Zr4Ag2O [Fd-3m, No. 227], gap: HSE06, wavelength: 365, period: 100, width: 30, height: 150 / Meep, on r²SCAN / wire-grid extinction ratio at 365 nm 28.9 dB / wire-grid transmittance at 365 nm 66 %
TaMnCo4 [F-43m, No. 216] / Meep, on r²SCAN / wire-grid extinction ratio at 365 nm 36.3 dB / wire-grid transmittance at 365 nm 66 %
ReNiB [Pnma, No. 62] / Meep, on r²SCAN / wire-grid extinction ratio at 365 nm 29.1 dB / wire-grid transmittance at 365 nm 65 %
Ba2CaCu2HgO6 [P4/mmm] / Meep, on r²SCAN with the gap of HSE06 / wire-grid extinction ratio at 365 nm 4.4 dB / wire-grid transmittance at 365 nm 71 %